Calculated properties

cubic antiperovskite Ca3BiN | AMSET without the carriers' screening of phonons (r²SCAN's bands fitted to HSE06's, with spin-orbit coupling) | Fröhlich scattering fraction for holes in the impurity-free crystal at 900 K: 98 % | p-type power factor anisotropy at 900 K (AMSET, best-axis peak over worst-axis value at the same doping): 1.0 | (S²σ)_max for hole doping along the highest-PF axis (AMSET, T = 900 K): 7.6 μW/(cm K²) | hole conductivity σp from AMSET (10¹⁹ holes/cm³, 900 K): 79 S/cm | μp from AMSET at 900 K and 10¹⁹ holes/cm³: 49 cm² V⁻¹ s⁻¹